Computed values

TiNb2CN2 in Amm2, No. 38 | PBEsol | lowest optical phonon frequency at Γ (imaginary shown as negative): 199.2 1/cm
Li3CrH6 in C2/m | PET-OMat-S (machine-learned potential) | lowest optical phonon frequency at Γ (imaginary shown as negative): 58.87 1/cm